At the r²SCAN+U level, CsBe2UF8 [R32] shows a heat of formation of -3.6 eV per atom. At the PBEsol+DMFT at 600 K with a fixed double counting, paramagnetic level, FeGa [R-3m] shows a DMFT gap in the paramagnetic phase of 0.0 eV, a largest instantaneous local magnetic moment along one axis from DMFT of 2.25 μB and a largest long-lived local moment of the paramagnet along a single axis from dynamical mean-field theory of 1.65 μB. According to DFT (r2SCAN), TiPd8Cu2 [C2/m] has a distance between the nearest palladium and copper atoms of 2.65 Å and a distance between the nearest titanium and palladium atoms of 2.66 Å. At the r²SCAN+rVV10 with HSE06 band edges level, a F dopant on an O site in SnHPO4 [P21/c] (4e site (0.49, 0.08, 0.77), in equilibrium with the decomposition products of the host) shows a formation energy in the +1 charge state with the Fermi level at the valence band maximum of -1.29 eV and a formation energy in the -1 charge state with the Fermi level at the valence band maximum of 3.15 eV.